Simulation summary

| compound | space group | method | cell volume (2 atoms) [Å³] |
|---|---|---|---|
| YC | P-6m2 | r2SCAN+SOC | 33.36 |